First-principles data

With r2SCAN+rVV10, we obtain for GaCuGeP3 in C2 a net magnetic moment of 0.00 μB per formula unit.
Calculations on RbB2F7 in C2/c with r2SCAN+rVV10 yield a magnetic moment of 0.00 μB per formula unit.
Calculations on antiperovskite SnSr3O in Pm-3m with HSEsol yield a total spin moment of 0.00 μB/formula unit.
Calculations on HfSeS in R-3m with r2SCAN yield a total spin moment per formula unit of 0.00 μB.
Calculations on ZnCu2As2 in P3m1 with r2SCAN+rVV10 yield a total magnetization of 0.00 μB per formula unit.
With r2SCAN, we obtain for Pd13Sn9 in P3121 a total magnetic moment per formula unit of 0.00 μB.
Calculations on K5USe5 in C2/m with r2SCAN+rVV10 yield a total magnetization of 0.00 μB per formula unit.
Calculations on Er2O2(SeO4) in I41/acd with r2SCAN+rVV10 (remark: 4f moments left out) yield a total spin moment per formula unit of 0.00 μB.
With r2SCAN+rVV10, we obtain for Li2HfP2 in P-4m2 a magnetic moment per formula unit of 0.00 μB.
With PBEsol, we obtain for MgBeSi in P-6m2 a magnetic moment of 0.00 μB/formula unit.
With HSE06, we obtain for Mn4CaBaAs4 in Pm (remark: doubtful: the result may have an error that comes from the set-up or the analysis) a total magnetic moment per formula unit of 0.07 μB.
Calculations on BiUTe in P4/nmm with HISS yield a total magnetic moment of 2.87 μB per formula unit.
Calculations on MnCo3Se4 in Cm with r2SCAN+rVV10 yield a magnetic moment of 0.00 μB/formula unit.
Calculations on Tl2PdF4 in C2/m with r2SCAN yield a magnetic moment of 0.00 μB per formula unit.
With HSE06, we obtain for ScSbO4 in I41md a net moment m per formula unit of 0.00 μB.
Calculations on NbBiSb2Te6 in P312 with r2SCAN+rVV10 (remark: the magnetic order is undecided) yield a total magnetic moment of 0.07 μB/formula unit.